Crystal  Symmetry  System  Theory  Result
uranium ruthenium sulfide (URuS3)  Pnma  -  DFT (r2SCAN)  elastic stiffness constant C11 245 GPa; elastic stiffness constant C12 77.3 GPa; elastic stiffness constant C13 99.1 GPa; elastic stiffness constant C22 205 GPa; elastic stiffness constant C23 62.3 GPa; elastic stiffness constant C33 139 GPa
intermetallic Ba3CaTa4Ir4  I4mm  +1.6% uniaxial strain along [100]  DFT (r2SCAN)  calculated electronic band gap 0.00 eV
Ta(110) on MgF2(101) (rutile structure)  -  -  r2SCAN+rVV10 with HSE06 band edges  electron barrier height 2.81 eV
β-strontium cyanamide  -  at 300 K  DFT (r2SCAN)  volumetric heat capacity at constant volume 1.69 MJ/(m³ K)
orthorhombic Ir2Si(100) covered by tetragonal TiAl(110)  -  -  r2SCAN+rVV10  work per unit area to separate the interface into two free surfaces 5.79 J/m^2; minimum distance across the interface d_min 2.35 Å; ΔΦ (TiAl relative to Ir2Si) -0.36 eV
cesium manganese plutonium fluoride (CsMnPuF6)  P312  -  r2SCAN+U  magnetic moment 0.00 μB/atom
cobalt tin germanide (Co2SnGe)  P21/c  -  DFT (r2SCAN)  average interband dielectric loss factor ε″ over the 800–2500 nm band 27
C30H40CoN6  P-1  -  r2SCAN+rVV10  absolute difference between majority- and minority-spin VBM energies 0.34 eV; CBM offset between the two spin channels 0.88 eV